Calculated properties

r²SCAN+rVV10 run on BaCa2LaTe4 (P2/m) finished: states at the Fermi level = 0.32 per eV per atom
r²SCAN run on MnPdAu2 (P4/mmm) finished: states at the Fermi level = 0.21 per eV per atom
r²SCAN run on Fe15Ni (Pm-3m) finished: states at the Fermi level = 0.60 per eV per atom
r²SCAN run on Sc5Ga2Bi (I4/mcm) finished: states at the Fermi level = 0.85 per eV per atom
r²SCAN run on CaY2Pd (P4/mmm) finished: states at the Fermi level = 0.89 per eV per atom
r²SCAN run on ZnAl5 (Cm) finished: states at the Fermi level = 0.38 per eV per atom
r²SCAN run on hexagonal Ce3Al finished: states at the Fermi level = 1.79 per eV per atom
r²SCAN run on La2Rh2Ga (Cmce) finished: states at the Fermi level = 0.84 per eV per atom